{"compound": "Sr6Co5O15", "space_group": "C2, No. 5", "method": "r²SCAN+U", "distance between the nearest cobalt and oxygen atoms [Å]": 1.83, "distance between the nearest strontium and oxygen atoms [Å]": 2.46}
{"compound": "AuGeSe3", "space_group": "C2/m, No. 12", "method": "r²SCAN+rVV10", "distance between the nearest germanium and selenium atoms [Å]": 2.39, "distance between the nearest gold and selenium atoms [Å]": 2.55}
{"compound": "BaSe2F10", "space_group": "C2/c, No. 15", "method": "r²SCAN+rVV10", "distance between the nearest selenium and fluorine atoms [Å]": 1.77, "distance between the nearest barium and fluorine atoms [Å]": 2.69}
{"compound": "RbUS3", "space_group": "Pm-3m", "method": "r²SCAN+rVV10", "distance between the nearest uranium and sulfur atoms [Å]": 2.59, "distance between the nearest rubidium and sulfur atoms [Å]": 3.67}
{"compound": "Y2Pd3Au2", "space_group": "C2/m, No. 12", "method": "r2SCAN", "distance between the nearest yttrium and palladium atoms [Å]": 2.85, "distance between the nearest palladium and gold atoms [Å]": 2.91}
{"compound": "Sn4SeBr6", "space_group": "Cm, No. 8", "method": "r²SCAN+rVV10", "distance between the nearest tin and selenium atoms [Å]": 2.68, "distance between the nearest tin and bromine atoms [Å]": 2.78}
{"compound": "Na5YbNbP4", "space_group": "Cc, No. 9", "method": "r2SCAN", "distance between the nearest niobium and phosphorus atoms [Å]": 2.38, "distance between the nearest sodium and phosphorus atoms [Å]": 2.81, "distance between the nearest ytterbium and phosphorus atoms [Å]": 2.83}
{"compound": "Tl2Sc2HfTe6", "space_group": "C2/m, No. 12", "method": "r²SCAN+rVV10", "distance between the nearest hafnium and tellurium atoms [Å]": 2.89, "distance between the nearest scandium and tellurium atoms [Å]": 2.92, "distance between the nearest thallium and tellurium atoms [Å]": 3.37}
{"compound": "Y2MgAg", "space_group": "P4/mmm, No. 123", "method": "r2SCAN", "distance between the nearest yttrium and silver atoms [Å]": 3.21, "distance between the nearest yttrium and magnesium atoms [Å]": 3.21}
{"compound": "AgPuH2Cl8", "space_group": "P-1, No. 2", "method": "r²SCAN+rVV10", "distance between the nearest hydrogen and chlorine atoms [Å]": 1.30, "distance between the nearest silver and chlorine atoms [Å]": 2.52, "distance between the nearest plutonium and chlorine atoms [Å]": 2.56}
{"compound": "FeC4O4·2H2O", "space_group": "R-3, No. 148", "method": "r²SCAN+U+rVV10", "distance between the nearest hydrogen and oxygen atoms [Å]": 0.98, "distance between the nearest carbon and oxygen atoms [Å]": 1.25, "distance between the nearest iron and oxygen atoms [Å]": 2.06}
{"compound": "ZrPdZn", "space_group": "P-62m, No. 189", "method": "r2SCAN", "distance between the nearest palladium and zinc atoms [Å]": 2.59, "distance between the nearest zirconium and palladium atoms [Å]": 2.80}
{"compound": "Li2SrGeTe4", "space_group": "I-42m, No. 121", "method": "r²SCAN+rVV10", "distance between the nearest germanium and tellurium atoms [Å]": 2.58, "distance between the nearest lithium and tellurium atoms [Å]": 2.79, "distance between the nearest strontium and tellurium atoms [Å]": 3.50}
{"compound": "CuMoC2O4NH5", "space_group": "P-1, No. 2", "method": "r2SCAN", "distance between the nearest nitrogen and hydrogen atoms [Å]": 1.03, "distance between the nearest hydrogen and carbon atoms [Å]": 1.09, "distance between the nearest molybdenum and oxygen atoms [Å]": 1.73, "distance between the nearest copper and oxygen atoms [Å]": 1.93}
{"compound": "Li2PbUBr8", "space_group": "P-1, No. 2", "method": "r²SCAN+U", "distance between the nearest lithium and bromine atoms [Å]": 2.50, "distance between the nearest uranium and bromine atoms [Å]": 2.75, "distance between the nearest lead and bromine atoms [Å]": 2.99}
{"compound": "Rb2ZnSi2O6", "space_group": "C2221", "method": "r2SCAN", "distance between the nearest silicon and oxygen atoms [Å]": 1.61, "distance between the nearest zinc and oxygen atoms [Å]": 1.93, "distance between the nearest rubidium and oxygen atoms [Å]": 2.92}